DFT results

compound, symmetry, theory, result
AsS2, P21, r2SCAN+SOC, valence spin splitting 0.00 meV; conduction spin splitting 1 meV
Cl3NP2Sr6, C2/m, r2SCAN+SOC, valence spin splitting 0.00 meV; valence spin splitting coefficient α 0.00 eV Å; conduction spin splitting 0.00 meV; conduction spin splitting coefficient α 0.00 eV Å
C14H40Si6, P-1, r2SCAN+SOC, valence spin splitting 0.00 meV; valence spin splitting coefficient α 0.00 eV Å; conduction spin splitting 0.00 meV; conduction spin splitting coefficient α 0.00 eV Å
B8La9Na3O27, P-62m, r2SCAN+SOC, valence spin splitting 0.00 meV; conduction spin splitting 0.00 meV
N9Si3Y5, Cmce, r2SCAN+SOC, valence spin splitting 0.00 meV; valence spin splitting coefficient α 0.00 eV Å; conduction spin splitting 0.00 meV; conduction spin splitting coefficient α 0.00 eV Å
F6InTlZn, Imma, r2SCAN+SOC, valence spin splitting 0.00 meV; valence spin splitting coefficient α 0.00 eV Å; conduction spin splitting 0.00 meV; conduction spin splitting coefficient α 0.00 eV Å
NaSH, P21/m, r2SCAN+SOC, valence spin splitting 0.00 meV; valence spin splitting coefficient α 0.00 eV Å; conduction spin splitting 0.00 meV; conduction spin splitting coefficient α 0.00 eV Å
Cl2S2Sr3, C2/m, r2SCAN+SOC, valence spin splitting 0.00 meV; valence spin splitting coefficient α 0.00 eV Å; conduction spin splitting 0.00 meV; conduction spin splitting coefficient α 0.00 eV Å
Dion–Jacobson O10RbSr2Ta3, -, r2SCAN+SOC, valence spin splitting 0.00 meV; valence spin splitting coefficient α 0.00 eV Å; conduction spin splitting 0.00 meV; conduction spin splitting coefficient α 0.00 eV Å
NaPaSSe2, Cmcm, r2SCAN+SOC, valence spin splitting 0.00 meV; valence spin splitting coefficient α 0.00 eV Å; conduction spin splitting 0.00 meV; conduction spin splitting coefficient α 0.00 eV Å
AlK3P2, P-1, r2SCAN+SOC, valence spin splitting 0.00 meV; valence spin splitting coefficient α 0.00 eV Å; conduction spin splitting 0.00 meV; conduction spin splitting coefficient α 0.00 eV Å
F6Rb2Sn, P-3m1, r2SCAN+SOC, valence spin splitting 0.00 meV; valence spin splitting coefficient α 0.00 eV Å; conduction spin splitting 0.00 meV; conduction spin splitting coefficient α 0.00 eV Å
BaP2TeO8, C2/m, r2SCAN+SOC, valence spin splitting 0.00 meV; valence spin splitting coefficient α 0.00 eV Å; conduction spin splitting 0.00 meV; conduction spin splitting coefficient α 0.00 eV Å
Na2Se4U, Cmmm, r2SCAN+SOC, valence spin splitting 0.00 meV; valence spin splitting coefficient α 0.00 eV Å; conduction spin splitting 0.00 meV; conduction spin splitting coefficient α 0.00 eV Å
La2O7Ti2, Cmc21, r2SCAN+SOC, valence spin splitting 3 meV; conduction spin splitting 0.00 meV
Cs2I5Li3, C2/m, r2SCAN+SOC, valence spin splitting 0.00 meV; valence spin splitting coefficient α 0.00 eV Å; conduction spin splitting 0.00 meV; conduction spin splitting coefficient α 0.00 eV Å
Ni3O7Zn, R-3, r2SCAN+SOC, valence spin splitting 0.00 meV; valence spin splitting coefficient α 0.00 eV Å; conduction spin splitting 0.00 meV; conduction spin splitting coefficient α 0.00 eV Å
LiMgGa2Br5, Cmc21, r2SCAN+SOC, valence spin splitting 20 meV; valence spin splitting coefficient α 0.24 eV Å; conduction spin splitting 20 meV
C12H16CdN2O10, P-1, r2SCAN+SOC, valence spin splitting 0.00 meV; valence spin splitting coefficient α 0.00 eV Å; conduction spin splitting 0.00 meV; conduction spin splitting coefficient α 0.00 eV Å
C24H31KN4O16, P-1, r2SCAN+SOC, valence spin splitting 0.00 meV; valence spin splitting coefficient α 0.00 eV Å; conduction spin splitting 0.00 meV; conduction spin splitting coefficient α 0.00 eV Å
C25H24AgN8O3P, P1, r2SCAN+SOC, valence spin splitting 2 meV; conduction spin splitting 0.00 meV
KAg2Cd2F7, Imm2, r2SCAN+SOC, valence spin splitting 0.00 meV; conduction spin splitting 0.00 meV
LiBaHf2F11, I4/m, r2SCAN+SOC, valence spin splitting 0.00 meV; valence spin splitting coefficient α 0.00 eV Å; conduction spin splitting 0.00 meV; conduction spin splitting coefficient α 0.00 eV Å
C8H30N4O24Sc2, P-1, r2SCAN+SOC, valence spin splitting 0.00 meV; valence spin splitting coefficient α 0.00 eV Å; conduction spin splitting 0.00 meV; conduction spin splitting coefficient α 0.00 eV Å
Bi2K5Rb, P3m1, r2SCAN+SOC, valence spin splitting 0.00 meV; conduction spin splitting 0.00 meV; conduction spin splitting coefficient α 0.15 eV Å
AcCrO4F, C2/m, r2SCAN+SOC, valence spin splitting 0.00 meV; valence spin splitting coefficient α 0.00 eV Å; conduction spin splitting 0.00 meV; conduction spin splitting coefficient α 0.00 eV Å
BaBr6CdMg, P-31c, r2SCAN+SOC, valence spin splitting 0.00 meV; valence spin splitting coefficient α 0.00 eV Å; conduction spin splitting 0.00 meV; conduction spin splitting coefficient α 0.00 eV Å
AsPZn3, P21/m, r2SCAN+SOC, valence spin splitting 0.00 meV; valence spin splitting coefficient α 0.00 eV Å; conduction spin splitting 0.00 meV; conduction spin splitting coefficient α 0.00 eV Å
C22H24N2O18, P-1, r2SCAN+SOC, valence spin splitting 0.00 meV; valence spin splitting coefficient α 0.00 eV Å; conduction spin splitting 0.00 meV; conduction spin splitting coefficient α 0.00 eV Å
Cl6Cu2InK, R-3, r2SCAN+SOC, valence spin splitting 0.00 meV; valence spin splitting coefficient α 0.00 eV Å; conduction spin splitting 0.00 meV; conduction spin splitting coefficient α 0.00 eV Å
K2PtS15, Cc, r2SCAN+SOC, valence spin splitting 14 meV; valence spin splitting coefficient α 0.16 eV Å; conduction spin splitting 6 meV; conduction spin splitting coefficient α 0.09 eV Å
C5H11NO5S, P-1, r2SCAN+SOC, valence spin splitting 0.00 meV; valence spin splitting coefficient α 0.00 eV Å; conduction spin splitting 0.00 meV; conduction spin splitting coefficient α 0.00 eV Å